First-principles data

r²SCAN gives CaPtCu4 in Cmmm a magnetic moment of 0.0 Bohr magnetons per atom. r2SCAN+rVV10 gives CaLa2CoO6 in R-3 (remark: the magnetic order is undecided) a magnetic moment of 0.1 Bohr magnetons per atom. r2SCAN+U predicts that Na3TiCl6 in P21/c has a magnetic moment of 0.1 Bohr magnetons per atom. r²SCAN gives Cr<sub>2</sub>Cs<sub>3</sub>H<sub>9</sub> in P6<sub>3</sub>/mmc a magnetic moment of 0.0 Bohr magnetons per atom. r²SCAN gives K2CuZnF6 in P4/mmm a magnetic moment of 0.0 Bohr magnetons per atom. r2SCAN+rVV10 gives HgAuTe2 in P21/c a magnetic moment of 0.0 Bohr magnetons per atom. r²SCAN predicts that Co<sub>2</sub>Nb<sub>2</sub>Ni in Immm has a magnetic moment of 0.0 Bohr magnetons per atom. r²SCAN gives CrF<sub>6</sub>Li<sub>2</sub>Na in R-3 a magnetic moment of 0.3 Bohr magnetons per atom. r2SCAN+rVV10 predicts that AcK<sub>2</sub>PuTe<sub>4</sub> in P2/m has a magnetic moment of 0.0 Bohr magnetons per atom. r²SCAN gives Na2CuO2 in Cmc21 a magnetic moment of 0.0 Bohr magnetons per atom. r²SCAN gives Co<sub>4</sub>N<sub>12</sub>OP<sub>6</sub> in I-43m (remark: not the ground state) a magnetic moment of 0.5 Bohr magnetons per atom. r2SCAN+U gives O<sub>13</sub>Sr<sub>5</sub>V<sub>3</sub> in P6<sub>3</sub>/m a magnetic moment of 0.0 Bohr magnetons per atom. r²SCAN gives MnPd<sub>4</sub>V in Pmmm a magnetic moment of 0.0 Bohr magnetons per atom. r²SCAN predicts that Hf<sub>2</sub>NZr in Cmmm has a magnetic moment of 0.0 Bohr magnetons per atom. r2SCAN+U+rVV10 gives Mn<sub>2</sub>O<sub>12</sub>Si<sub>4</sub>Ti in P-1 a magnetic moment of 0.0 Bohr magnetons per atom. r2SCAN+rVV10 gives Ba<sub>2</sub>MnS<sub>5</sub>Sc in Cmc2<sub>1</sub> a magnetic moment of 0.0 Bohr magnetons per atom. r²SCAN gives Al<sub>3</sub>Gd<sub>2</sub>Pd in P2<sub>1</sub>/m (remark: the magnetic order is undecided) a magnetic moment of 0.0 Bohr magnetons per atom. r²SCAN predicts that Cu<sub>6</sub>Zr<sub>5</sub> in Cmmm (remark: the magnetic order is undecided) has a magnetic moment of 0.0 Bohr magnetons per atom. r²SCAN gives Ga<sub>2</sub>N<sub>4</sub>SiZn in Cmc2<sub>1</sub> a magnetic moment of 0.0 Bohr magnetons per atom. GGA-PBEsol gives SmMgAu4Al5 in I-4m2, tetragonal (remark: 4f moments left out) a magnetic moment of 0.0 Bohr magnetons per atom. r2SCAN+rVV10 predicts that Br<sub>4</sub>LiU in C2/m has a magnetic moment of 0.0 Bohr magnetons per atom. r²SCAN gives C<sub>4</sub>Fe<sub>5</sub>Y<sub>2</sub> in Fmmm a magnetic moment of 0.2 Bohr magnetons per atom. r2SCAN+U gives Mn<sub>7</sub>O<sub>24</sub>P<sub>6</sub> in P-1 (remark: the magnetic order is undecided) a magnetic moment of 0.0 Bohr magnetons per atom. r2SCAN+rVV10 gives CuBTe2 in I-42d a magnetic moment of 0.0 Bohr magnetons per atom. r²SCAN gives Sr2Ag3Sn in Pmc21 a magnetic moment of 0.0 Bohr magnetons per atom. r2SCAN+rVV10 gives Bi<sub>2</sub>CeLi<sub>2</sub>Na in P-3m1 a magnetic moment of 0.0 Bohr magnetons per atom. r²SCAN predicts that Li3Pb2NpS6 in C2/m has a magnetic moment of 0.0 Bohr magnetons per atom. r²SCAN predicts that FeHfMg<sub>2</sub>Rh<sub>4</sub> in P4/mmm has a magnetic moment of 0.5 Bohr magnetons per atom. r²SCAN predicts that B<sub>2</sub>CaCo<sub>2</sub> in Fddd has a magnetic moment of 0.0 Bohr magnetons per atom. r²SCAN gives Ni2CrSe4 in C2/m a magnetic moment of 0.0 Bohr magnetons per atom. r²SCAN gives Ge<sub>5</sub>InLa<sub>12</sub> in Immm a magnetic moment of 0.0 Bohr magnetons per atom. r²SCAN gives ScTaRuIr in F-43m a magnetic moment of 0.1 Bohr magnetons per atom.